| Crystal | Symmetry | Functional | London magnetic penetration depth of the defect-free crystal from r2SCAN [nm] | Clean-limit coherence length (r2SCAN) [nm] | Relative width of the superconducting gap distribution on the Fermi surface (r2SCAN functional) [%] | r2SCAN product λ⟨ω²⟩ of EPC constant and mean square phonon frequency [meV²] |
|---|---|---|---|---|---|---|
| LaPtGe | I41md | DFT (r2SCAN) | 91 | 40 | 54 | 122 |